DFT results

At the HSEsol level, LiNO3 (R-3c) shows a calculated VBM–CBM gap of 5.3 eV.

According to r2SCAN + SOC, free carriers (electrons) in GeIn7IrO8 (F-43m) (remark: The undoped crystal's own electrons and holes change the coefficient by 10 μV/K or more up to 10¹⁸ per cm³ at 900 K, and the second set's often at heavier doping and lower temperature too. Those values hang on the gap, and on giving electrons and holes the same relaxation time. r2SCAN usually makes a gap too narrow. HSE06 gives these bands a gap of 1.29 eV) has a S (900 K, doping 1e+18 cm⁻³) of -312 μV K⁻¹, a S (900 K, doping 1e+19 cm⁻³) of -200 μV K⁻¹ and a S (900 K, doping 1e+20 cm⁻³) of -75 μV K⁻¹.

At the r2SCAN with HSE06 band edges level, a Pd-on-La antisite defect (PdLa) in LaO6PdSb (P312) shows a reorganization energy for electron capture by the q = 0 defect of 0.43 eV, an average vibrational quantum for electron capture by a centre of charge 0 of 51 meV and a lower bound on the electron–phonon coupling strength (Huang–Rhys S) for electron capture at defect charge 0 of 8.4.

According to r2SCAN+rVV10, C8H8Br2F2 (P21/c) has a 46 component of the elastic stiffness tensor in Voigt notation of -0.6 GPa.

According to r2SCAN, the Ti(2p) photoemission peak of perovskite LaO3Ti (Pnma) (reference: titanium, in space group 194) has an initial-state shift of 1.12 eV.

According to r2SCAN, SSe2Y3 (Immm) has a mean Bader effective charge Q_B of Y of 1.69 e, a mean Bader effective charge Q_B of Se of -1.62 e and a mean Bader effective charge Q_B of S of -1.83 e.

At the r2SCAN + SOC level, holes in SrO (Pm-3m) shows a largest ratio of power factor to scattering time at 300 K of 32 ×10¹⁰ W/(m K² s), a largest ratio of power factor to scattering time at 600 K of 84 ×10¹⁰ W/(m K² s) and a largest ratio of power factor to scattering time at 900 K of 120 ×10¹⁰ W/(m K² s).

According to r2SCAN + SOC, AgCuZnSnSe4 (I-4) (remark: The undoped crystal's own electrons and holes change the coefficient by 10 μV/K or more up to 10¹⁸ per cm³ at 300 K, up to 10¹⁹ at 600 K and up to 10²⁰ at 900 K, and the second set's often at heavier doping and lower temperature too. Those values, of which some even have their sign reversed, hang on the gap, and on giving electrons and holes the same relaxation time. r2SCAN usually makes a gap too narrow. HSE06 gives these bands a gap of 0.75 eV) has an electrical conductivity per relaxation time σ/τ of the undoped material at 300 K of 0.12 ×10¹⁸ per Ω m s, an electrical conductivity per relaxation time σ/τ of the undoped material at 600 K of 0.77 ×10¹⁸ per Ω m s and an electrical conductivity per relaxation time σ/τ of the undoped material at 900 K of 1.9 ×10¹⁸ per Ω m s.

According to r2SCAN, Cl4FeLi (I-4) has a lowest q = 0 optical phonon frequency ν_opt (minus sign if imaginary) of 58.56 1/cm.

At the r2SCAN level, B2Dy3Ni13 (P6/mmm) shows a number of electrons in occupied 5d states per Dy atom of 2.3, an occupied Dy 5d band center relative to the Fermi level of -2.97 eV, a number of electrons in occupied 3d states per Ni atom of 8.8, an occupied Ni 3d band center relative to the Fermi level of -2.09 eV, a number of electrons in occupied 2p states per B atom of 2.7 and an occupied B 2p band center relative to the Fermi level of -4.50 eV.

At the r2SCAN level, HfP5Y4 (I4/mmm) shows a principal component of the electric field gradient at the hafnium site of -22.1 ×10²¹ V/m², a η of the EFG at Hf of 0.00, an absolute value of eQV_zz/h at the hafnium nucleus of 1801 MHz and a frequency of the uppermost Hf NQR line of 386 MHz.

According to r2SCAN shifted to the HSE06 gap, MoO6PaSr (P-31c) has a static refractive index n(0) of 2.14, an optical dielectric constant of 4.59, a refractive index at 589 nm of 2.00, an optical birefringence (λ → ∞) of 0.270, a birefringence (λ = 589 nm) of 0.484 and a direct optical absorption onset E_onset at 1 μm⁻¹ of 1.53 eV.

At the r2SCAN level, La2Sc2Ge2O (I4/mmm) shows an absorptive part ε_2 of the interband dielectric function averaged from 800 to 2500 nm of 16.

According to r2SCAN+rVV10, CsI6Li2Sb (R-3) has an enthalpy of formation of -1.0 eV atom⁻¹.

According to r2SCAN, CGe2Mn2Sc2 (C2/m) has an enthalpy of formation of -0.6 eV atom⁻¹.

According to r2SCAN, La5N4Y (C2/m) has a bare plasma frequency ω_pl of 2.20 eV, an rms Fermi velocity ⟨v_F²⟩^(1/2) of 3.06 ×10⁵ m/s, a resistivity–mean free path product (ρλ) of 33.7 ×10⁻¹⁶ Ω m², a smallest principal plasma frequency of 1.90 eV, a maximum Drude plasma frequency of 2.59 eV and a ρλ along the most favorable axis of 25.0 ×10⁻¹⁶ Ω m².